First-principles data

Formula	Symmetry	Case	Method	Remark	Result
Ti2Co3Zn	R-3m	-	DFT-PBEsol	-	bulk modulus 200 GPa
BaAlGe	P-6m2	-	DFT (r2SCAN)	-	density 4.61 g/cm³; energy above competing phases -23 meV/atom; cohesive energy 3.74 eV/atom; states at Fermi level 0.46 per eV per atom
Tm2Al3Si2	C2/m	-	DFT (r2SCAN)	-	elastic constant (C44) 95.6 GPa; elastic constant (C55) 72.2 GPa; elastic constant (C66) 72.8 GPa; elastic constant (C15) 5.0 GPa; elastic constant (C25) 4.5 GPa; elastic constant (C35) 3.7 GPa
Lu2MgGe2	P4/mbm	holes	r²SCAN with spin–orbit coupling	The undoped crystal's own electrons and holes change the coefficient by 10 μV/K or more up to 10²¹ per cm³ at 300 K, up to 10²¹ at 600 K and up to 10²¹ at 900 K, and the second set's often at heavier doping and lower temperature too. Those values hang on the overlap, and on giving electrons and holes the same relaxation time. r2SCAN can close a real gap. HSE06 gives these bands no gap	Seebeck coefficient at 900 K (doping 1e+18 per cm³) 7 μV/K; Seebeck coefficient at 900 K (doping 1e+19 per cm³) 7 μV/K; Seebeck coefficient at 900 K (doping 1e+20 per cm³) 7 μV/K; Seebeck coefficient at 900 K (doping 1e+21 per cm³) 6 μV/K
Mg4B2S6O25	P-3	-	DFT (r2SCAN)	without LO-TO splitting	highest zone-center phonon frequency 1437 cm⁻¹
alpha-Al2O3	R-3c	pair made of a Cl-for-O substitution and an O vacancy	hybrid DFT (HSE06)	-	transition level above valence band (+3/+2) 3.33 eV; transition level below conduction band (+3/+2) 4.78 eV; transition level above valence band (+2/+1) 3.55 eV; transition level below conduction band (+2/+1) 4.56 eV; transition level above valence band (+1/0) 6.64 eV; transition level below conduction band (+1/0) 1.47 eV
La4TiO4Se4	C2/m	holes	r²SCAN with spin–orbit coupling	The undoped crystal's own electrons and holes change the coefficient by 10 μV/K or more up to 10¹⁸ per cm³ at 600 K and up to 10¹⁹ at 900 K, and the second set's often at heavier doping and lower temperature too. Those values, of which some even have their sign reversed, hang on the gap, and on giving electrons and holes the same relaxation time. r2SCAN usually makes a gap too narrow. HSE06 gives these bands a gap of 1.42 eV	highest power factor over relaxation time (300 K) 14 ×10¹⁰ W/(m K² s); highest power factor over relaxation time (600 K) 19 ×10¹⁰ W/(m K² s); highest power factor over relaxation time (900 K) 20 ×10¹⁰ W/(m K² s)
PtAg3Cu4	Pmm2	-	DFT (LDA)	-	density of states within about 0.4 eV of the Fermi level 0.276 states/eV per atom